Crystal, Symmetry, Case, Theory, Remark, Result, measured
La2Ru2Al, Immm, "neutral La-on-Al antisite, 35-atom cell, from the pure elements", r2SCAN+rVV10, -, defect formation energy 1.0 eV, -
Be2 Br8 Cs3, "R-3m, No. 166", -, r2SCAN+rVV10, -, formation energy from the elements -1.5 eV atom⁻¹, -
Pb2 S1 Sn4 Te5, "P3m1, No. 156", under uniaxial strain of -3% in the [11-20] direction, mBEEF, -, strain-induced change in total energy 0.813 meV per atom; σ_uniaxial (tensile > 0) -1.448 GPa, -
Bi1 O4 Zr1, "P-1, No. 2", -, r2SCAN+SOC, "The undoped crystal's own electrons and holes change the coefficient by 10 μV/K or more up to 10¹⁸ per cm³ at 900 K, and the second set's often at heavier doping and lower temperature too. Those values hang on the gap, and on giving electrons and holes the same relaxation time. r2SCAN usually makes a gap too narrow. HSE06 gives these bands a gap of 2.26 eV", "undoped electrical conductivity over relaxation time along the best-conducting direction at 900 K 0.0014 ×10¹⁸ per Ω m s; electrical conductivity divided by relaxation time (undoped, second-best conducting axis, 900 K) 0.0011 ×10¹⁸ per Ω m s; smallest principal value of intrinsic σ/τ at 900 K 0.00063 ×10¹⁸ per Ω m s", -
Pb2GeI6, R-3m, -, HSE06, -, calculated min. direct gap 2.43 eV; calculated band gap with SOC 2.13 eV; calculated direct band gap with SOC 2.13 eV, -
Bi1 Mg1 O5 Ti1, "P2_1/c, No. 14", -, r2SCAN, -, DOS at EF with SOC 0.17 per eV per atom, -
6H-perovskite Ba3MgSb2O9, -, -, diffusion Monte Carlo on cohesion (with LDA's fixed nodes), -, diffusion Monte Carlo cohesive energy 5.09 eV atom⁻¹, -
Ru3 Tc1, "P6_3/mmc, No. 194", -, r2SCAN, -, ρλ product along the least favorable axis 8.35 ×10⁻¹⁶ Ω m², -
B2 Na4 O5, "C2/c, No. 15", -, r2SCAN, -, formation energy from the elements -2.3 eV atom⁻¹, -
K1 Li1 Pb1 S2, "C2/m, No. 12", -, r2SCAN+rVV10, -, Li quadrupolar coupling magnitude 0.053 MHz; Li NQR frequency ν_NQR (highest line) 0.027 MHz; zz component of the Pb electric-field-gradient tensor in its principal axis system -28.6 ×10²¹ V/m²; EFG asymmetry parameter η at the Pb site 0.10, -
Sb1 Se2 Tl1, "P2_1/m, No. 11", -, r2SCAN+rVV10, -, calculated band gap Eg 0.8 eV, "Sb1 Se2 Tl1 (monoclinic, P21): band gap 0.82 eV (single crystal)"
ordered Sc0.25Ga0.75N, "Cm, No. 8", "Ga 2p core level, reference: gallium, in space group 64", r2SCAN, -, binding energy with respect to the top of the valence band 1115.31 eV; BE shift -1.09 eV; initial-state contribution to the core-level shift -2.49 eV; screening correction to the initial-state core-level shift 1.40 eV, -
alpha-TiNBr, Pmmn, at 300 K, r2SCAN+rVV10, -, a-axis lattice thermal conductivity of a single 100 nm grain 11 W m⁻¹ K⁻¹; phonon thermal conductivity in the b direction inside one 100 nm grain 8.1 W m⁻¹ K⁻¹; lattice thermal conductivity along the c axis within a single 100 nm grain 0.63 W m⁻¹ K⁻¹, -
ordered In0.25Al0.75As, "P-43m, No. 215", "Mg_In, in the growth limit that most favours this defect", r2SCAN with HSE06 band edges, -, formation energy with the Fermi level at midgap 0.21 eV, -
SrC4O4·3H2O, "P-1, No. 2", -, r2SCAN+rVV10, -, H 1s electron count per atom (filled states) 0.4; VBM-referenced center of mass of the occupied H 1s partial DOS -7.93 eV; C 2p electron count per atom (filled states) 2.2; VBM-referenced center of mass of the occupied C 2p partial DOS -6.14 eV; O 2p electron count per atom (filled states) 4.9; VBM-referenced center of mass of the occupied O 2p partial DOS -4.55 eV, -
Li1 S1 Sb1, "P2_1/m, No. 11", "Bi_S, 1 in every 8 substituted", PBEsol, -, energy of substitution 2.9 eV, -
Ca3Ce2ThAs6, C2/m, -, r2SCAN+rVV10, -, As 4s electron count per atom (filled states) 1.6; VBM-referenced center of mass of the occupied As 4s partial DOS -9.37 eV; As 4p electron count per atom (filled states) 4.1; VBM-referenced center of mass of the occupied As 4p partial DOS -1.32 eV, -
indium phosphide (110) on aluminum antimonide (110), -, -, r2SCAN+rVV10, -, VBO (film − the substrate) -0.71 eV, -
S1 Si1 Te2 Y4, "P2/m, No. 10", -, r2SCAN+rVV10, -, average Bader charge of Y 1.70 e; average Bader charge of Si -2.25 e; average Bader charge of Te -1.43 e; average Bader charge of S -1.69 e, -
Al1 Cu4 Zn1(010) slab, "C2/m, No. 12", slab thickness = 5.2 Å, PBEsol, -, DOS near EF (about ±0.2 eV) 0.314 states/eV per atom, -
Ba8 O22 V7, "C2/m, No. 12", -, r2SCAN+U, -, average Bader charge of Ba 1.61 e; average Bader charge of V 2.07 e; average Bader charge of O -1.25 e, -
ScNi2RuC, P4/mmm, -, r2SCAN, -, mean atomic volume 12 A^3/atom, -
NiScO3, P21/c, (11-2) surface, r2SCAN, -, electron work function 6.1 eV, -
Am1 F6 Fr1, "R-3, No. 148", -, r2SCAN shifted to the HSE06 gap, -, n(0) 1.59; optical permittivity ε_opt 2.53; real part of the complex refractive index at 589 nm 1.61; zero-frequency electronic birefringence Δn(0) 0.018; birefringence at 589 nm 0.019; Abbe number 41, -
Ce3 K3 Pu1 S8, "R-3m, No. 166", -, r2SCAN+rVV10, -, net magnetic moment μ 0.5 μB per atom, -
C30H12S4, "P-1, No. 2", -, r2SCAN+D3(BJ), doubtful, reciprocal of the direction-averaged inverse hole effective mass 6.110 m0, -
B1 N4 Zr5, "I4/m, No. 87", -, r2SCAN, -, Zr 4d electron count per atom (filled states) 2.5; centroid of the occupied Zr 4d PDOS (EF = 0) -3.95 eV; B 2p electron count per atom (filled states) 2.5; centroid of the occupied B 2p PDOS (EF = 0) -2.56 eV; N 2p electron count per atom (filled states) 4.1; centroid of the occupied N 2p PDOS (EF = 0) -4.96 eV, -
Ag2HgSiSSe3, Cm, -, r2SCAN, -, threshold energy for strong absorption (10 per micrometer) 1.989 eV; reflectance at 589 nm 28.18 %; real part of the complex refractive index at 589 nm 3.150; 589 nm extinction coefficient 0.567; real part of the complex refractive index at 193 nm 2.068; 193 nm extinction coefficient 1.454, -
InZrTe2, R3m, -, r2SCAN+rVV10, -, L* 65; CIE 1976 a* coordinate 5; b* value -3; C* (CIELAB color) 6, -
Mg6Pd3Sn, P4/mmm, -, PBEsol, -, crystal density 5.24 g/cc; E_hull (compound itself excluded from the hull) 55 meV per atom; electronic density of states at the Fermi level N(EF) 0.39 per eV per atom, -
ordered Ga0.5Al0.5P, "R3m, No. 160", -, LAK, -, mean atomic volume 21 A^3/atom, -
ordered Mg0.5Zn2.5Ti2, "P4/mmm, No. 123", -, r2SCAN, -, "plasma frequency ωp 4.19 eV; r.m.s. Fermi speed 5.28 ×10⁵ m/s; resistivity–mean free path product (ρλ) 15.4 ×10⁻¹⁶ Ω m²; ωp,min 2.45 eV; ωp,max 4.83 eV; ρλ along the most favorable axis 11.6 ×10⁻¹⁶ Ω m²", -